Compound, Space group, Method, Remark, Result
monoclinic CsTi3O(PO4)(P2O7)2, No. 8, r2SCAN meta-GGA, signs depend on the cell's orientation, nonlinear optical coefficient d11 4.38 pm/V; nonlinear optical coefficient d12 -2.98 pm/V; nonlinear optical coefficient d33 -1.11 pm/V; nonlinear optical coefficient d31 0.94 pm/V; nonlinear optical coefficient d32 0.85 pm/V; nonlinear optical coefficient d13 0.23 pm/V
rhombohedral SrFeF6, No. 166, r2SCAN+U, -, magnetic moment 0.50 μ_B/atom